| crystal | space group | functional | remark | result |
|---|---|---|---|---|
| V2IrB2 | Cmmm | DFT-r2SCAN | - | G-modulus 174 GPa; E 437 GPa |
| cadmium hexacyanoruthenate(II) | P-31m, no. 162 | r2SCAN+rVV10 | without LO-TO splitting | top zone-centre optical mode 2168 cm^-1 |